MgP2H8 in P-3m1 by DFT (PBEsol) → DOS within ~0.4 eV of EF 0.268 states/eV per atom
BeCu in R-3m by DFT-LDA → DOS within ~0.4 eV of EF 0.243 states/eV per atom
TaInSe2 in P-6m2 by rSCAN → DOS within ~0.4 eV of EF 0.378 states/eV per atom
Th3Tl5 in Cmcm, -0.5% biaxial strain in the (001) plane by r2SCAN meta-GGA → DOS within ~0.4 eV of EF 0.553 states/eV per atom, E(ε) − E(0) 0.635 meV/atom, average of the two in-plane principal stresses (tension taken as positive) -0.676 GPa
AgCuMn2Sb2 in P-4m2 by PW91 → DOS within ~0.4 eV of EF 0.453 states/eV per atom, max. atomic spin moment ms 3.885 Bohr magnetons
Ir2PtPdSi4 in Pm, In substituting for Si (site 4 of 4), 25% In by DFT (PBEsol) → DOS within ~0.4 eV of EF 0.275 states/eV per atom
Nb2VMoO6 in R3 by DFT (PBEsol) → DOS within ~0.4 eV of EF 0.458 states/eV per atom, spin polarization ratio near the Fermi energy -16.71 %, max. atomic spin moment ms 1.539 Bohr magnetons
dhcp aluminium in P63/mmc, neutral interstitial H atom, 48-atom cell by r2SCAN meta-GGA → DOS within ~0.4 eV of EF 0.332 states/eV per atom
Ru3SiO8 in Immm by DFT (PBEsol) → DOS within ~0.4 eV of EF 0.591 states/eV per atom, spin polarization ratio near the Fermi energy -11.10 %, max. atomic spin moment ms 0.630 Bohr magnetons, enthalpy of mixing ΔH_mix from the P42/mnm end members SiO2 and RuO2 78.40 meV/atom
vanadium metal in Im-3m by r2SCAN meta-GGA → DOS within ~0.4 eV of EF 1.567 states/eV per atom